DFT results

Formula  Space group  Theory  Remark  Result
Ta2RuRh  I4/mmm  r²SCAN  -  volume of the conventional unit cell 125.8 Å³; number of formula units Z 2; volume per atom 15.72 Å³
Zn₃Hg₂S₅  R3m, no. 160  HSEsol  -  volume of the conventional unit cell (hexagonal axes) 644.4 Å³; number of formula units Z 3
AuPt₇  Fm3̄m, no. 225  PBEsol  -  volume of the conventional unit cell (32 atoms) 488.1 Å³
W₂SO₅  P4mm, no. 99  PBEsol  doubtful: it relaxed to a cell whose proportions differ from the given one's by over 8%  volume of the conventional unit cell (Z = 1) 140.8 Å³